Simulation summary

[PET-OMAD-S+D3(BJ) (machine-learned potential)] Kr (No. 194): average volume per atom = 138.3 Å3/atom
[r2SCAN+rVV10] La2CoIr3 (R-3m): enthalpy of formation = -0.56 eV/atom
[LAK] La3FeSn (P4mm): density of electronic states g(E) within roughly 0.2 eV on either side of the Fermi level = 0.449 states/eV per atom
[r2SCAN+rVV10] C12H9ClMnN8 (P-1): C11 = 25.6 GPa, C12 = 8.2 GPa, C13 = 12.6 GPa, C22 = 26.7 GPa, C23 = 12.3 GPa, C33 = 21.8 GPa
[r2SCAN meta-GGA] ScMgCu₄Zn₂ (No. 123): interband ε2 at 3 eV = 10, interband ε2 at 5 eV = 7.0
[r2SCAN meta-GGA] Ba₅In₂Al₂IrO₁₃Cl (No. 194): magnitude of CQ(Al) = 5.64 MHz, max. NQR freq. (Al) = 1.69 MHz, Vzz(Cl) = 0.57 ×10²¹ V/m², quadrupole asymmetry parameter for chlorine = 0.00, magnitude of CQ(Cl) = 1.13 MHz, max. NQR freq. (Cl) = 0.564 MHz
[r2SCAN meta-GGA] La2SnO5 (P21/c): aa component of the lattice thermal conductivity tensor at 300 K (BTE with r2SCAN force constants) = 2.31 W/m·K, κL along b at 300 K (r2SCAN, phonon BTE) = 2.77 W/m·K, lattice thermal conductivity κL in the c direction at 300 K from the phonon BTE with the r2SCAN functional = 3.22 W/m·K, Λ at κ_cum/κL = 0.5 (r2SCAN phonon BTE, 300 K) = 24.4 nm, direction-averaged phonon thermal conductivity of the isotopically pure crystal at 300 K from the Boltzmann transport equation with r2SCAN = 2.73 W/m·K, four-phonon (4ph) share of scattering among the phonons responsible for heat transport at 300 K from the Peierls–Boltzmann equation in r2SCAN = 5.7 %
[r2SCAN meta-GGA] ilmenite-type ZnSnO₃ (101̄1) surface (No. 148), 8.7 Å thick film: surface EA = 5.23 eV
[r2SCAN meta-GGA] NbV₂Ru (No. 225), Ru-99 Moessbauer spectrometry: Ru isomer shift δ (vs. Ru metal) = 0.19 mm/s, signed quadrupole coupling constant (QCC) of Ru = 0.00 mm/s
[r2SCAN+rVV10] CuInSnSe4 (I-4): bulk modulus = 37 GPa
[HSE06 hybrid DFT] LiAgPuS₃ (No. 11): computed smallest direct band-gap energy Eg,dir = 1.25 eV
[r2SCAN shifted to the HSE06 gap] NaMn₂Cr₃S₈ (No. 160): long-wavelength limit of the optical refractive index n∞ = 2.96, high-frequency dielectric constant ε∞ = 8.74, refractive index at 589 nm = 3.15, zero-frequency electronic birefringence Δn(0) = 0.156, refractive-index anisotropy at 589 nm = 0.119, lowest photon energy with direct absorption coefficient α_dir ≥ 1 μm⁻¹ = 1.27 eV
[r2SCAN meta-GGA] ordered AgGaSe₁.₅S₀.₅ (No. 5): enthalpy of formation = -0.56 eV/atom
[r2SCAN meta-GGA] Ra₃SrCa₂Mo₂O₁₂ (No. 115): Vzz(Sr) = -0.46 ×10²¹ V/m², quadrupole asymmetry parameter for strontium = 0.00, magnitude of CQ(Sr) = 3.42 MHz, max. NQR freq. (Sr) = 0.569 MHz, Vzz(Ca) = 0.29 ×10²¹ V/m², quadrupole asymmetry parameter for calcium = 0.73
[r2SCAN, against HSE06's band edges] ordered Sr₀.₂₅Ca₀.₇₅O (No. 221), point defect Fᵢ: donor level below the CBM = 3.25 eV, acceptor charge transition level referenced to the VBM = 1.78 eV, energy separation between the deepest defect level and the nearest band edge = 1.78 eV
[r2SCAN meta-GGA] Sc₃CuPt (No. 13), superlattice with 2/2 periodicity: average volume per atom = 20.1 Å3/atom